Computed values

[r2SCAN meta-GGA] BaLaSi (Pnma): spontaneous magnetization = 0.099 T, degree of spin polarisation at the Fermi energy = 27 %
[r2SCAN meta-GGA] Cr2VTe4 (C2/m): spontaneous magnetization = 0.60 T, degree of spin polarisation at the Fermi energy = 98 %
[r2SCAN meta-GGA] Hf4TiIn (C2/m): spontaneous magnetization = 0.067 T, degree of spin polarisation at the Fermi energy = 26 %
[r2SCAN meta-GGA] SrY12Co6 (Im-3): spontaneous magnetization = 0.037 T, degree of spin polarisation at the Fermi energy = -4 %
[r2SCAN+rVV10] Cs2Ac2PaSe6 (C2/m): spontaneous magnetization = 0.027 T
[r2SCAN+rVV10] CsCaNpBr6 (P-31c): spontaneous magnetization = 0.13 T
[r2SCAN meta-GGA] Ni2RhPt8 (P-1): spontaneous magnetization = 0.40 T, degree of spin polarisation at the Fermi energy = -17 %
[r2SCAN+U] CaNi2O4 (C2/m): spontaneous magnetization = 0.30 T
[r2SCAN+U+rVV10] VBr3 (P-1): spontaneous magnetization = 0.21 T
[r2SCAN meta-GGA] Y4Co3C5 (C2/m): spontaneous magnetization = 0.063 T, degree of spin polarisation at the Fermi energy = 36 %
[r2SCAN+U] RbKCrO3 (P-1): spontaneous magnetization = 0.24 T
[r2SCAN meta-GGA] Ta3Co3N (Fd-3m): spontaneous magnetization = 0.61 T, degree of spin polarisation at the Fermi energy = 3 %